Calculations on gillespite-type CrCaSi4O10 with r2SCAN+U (remark: without LO-TO splitting) yield a top optical phonon of 1285 cm⁻¹. Calculations on intermetallic BaCaAu2Ag2 (P-3m1, no. 164) with PBEsol (remark: without LO-TO splitting) yield a top optical phonon of 180 cm⁻¹. With PBEsol, we obtain for Zn2Si2P3Sb (C2) (remark: without LO-TO splitting) a top optical phonon of 470 cm⁻¹. Calculations on the copper nickel oxide Cu2NiO4 (C2/c, no. 15) with r2SCAN+U (remark: without LO-TO splitting) yield a top optical phonon of 695 cm⁻¹. With PBEsol, we obtain for intermetallic HgTaPd (P4/nmm, no. 129) (in the unit cell of HgHfPd) (remark: without LO-TO splitting) a top optical phonon of 161 cm⁻¹. With PET-OMat-S+D3(BJ) (machine-learned potential), we obtain for Y2S2BrI (Pmm2, no. 25) (remark: without LO-TO splitting) a top optical phonon of 310 cm⁻¹. With r²SCAN, we obtain for Ru2SbAs3 (Pm, no. 6) (remark: without LO-TO splitting) a top optical phonon of 296 cm⁻¹. Calculations on Cd5MgS2Te4 (P3m1, no. 156) (pressurized to 3 GPa) with PBEsol (remark: without LO-TO splitting) yield a top optical phonon of 385 cm⁻¹. Calculations on NaMgH3 (sodium magnesium hydride) (Pnma, no. 62) with r²SCAN (remark: without LO-TO splitting) yield a top optical phonon of 1491 cm⁻¹. With r²SCAN, we obtain for Zr2Al4C5 (R-3m) (remark: without LO-TO splitting) a top optical phonon of 812 cm⁻¹. With r2SCAN+rVV10, we obtain for the bismuth indium selenide BiInSe2 (C2/m, no. 12) (remark: has imaginary modes; without LO-TO splitting) a top optical phonon of 207 cm⁻¹. Calculations on TlScLi2S2Se2 (P1, no. 1) (-1.5% uniaxial strain parallel to [010]) with HSE06 (remark: without LO-TO splitting) yield a top optical phonon of 352 cm⁻¹.